Simulation summary

crystal	symmetry	theory	remark	result
Rb2V2Br5Cl	Amm2, #38	r2SCAN+rVV10	not the ground state	volume of the conventional unit cell 582.4 Å³; number of formula units Z 2
InAlN2	P3m1	LDA	-	volume of the conventional unit cell (4 atoms) 50.58 Å³
Hf2ZrTi3C2N4	Amm2, #38	PET-OMat-S (machine-learned potential)	-	volume of the conventional unit cell 266.2 Å³; number of formula units Z 2
CdZnSi2O6	C2/c, #15	r2SCAN	-	volume of the conventional unit cell 448.8 Å³; number of formula units Z 4; volume per atom 11.22 Å³
In2GaAlAs4	P-4m2, #115	PBEsol	-	volume of the conventional unit cell 202.5 Å³; number of atoms in the cell 8
Lu2PtCO2	Immm, #71	r2SCAN+rVV10	-	volume of the conventional unit cell 170.8 Å³; number of formula units Z 2
CsNaOsO4	I-4, #82	PBEsol	-	volume of the conventional unit cell 322.3 Å³; number of atoms in the cell 14
PdTeSe4	C2/m, #12	r2SCAN+rVV10	-	volume of the conventional unit cell (12 atoms) 290.3 Å³; volume per atom 24.19 Å³
Fe2Ni9As	P4/mmm	PBEsol	-	volume of the conventional unit cell 129.3 Å³; number of atoms in the cell 12
NbWSe2Te2	P3m1, #156	PBE+D3(BJ)	-	volume of the conventional unit cell (Z = 1) 135.4 Å³; volume per atom 22.56 Å³
LaRhGa5	P4/mmm, #123	PBEsol	-	volume of the conventional unit cell 132.7 Å³; number of formula units Z 1
Ni9Pt28	R-3, #148	r2SCAN	-	volume of the conventional unit cell (hexagonal axes) 1594 Å³; number of atoms in the cell 111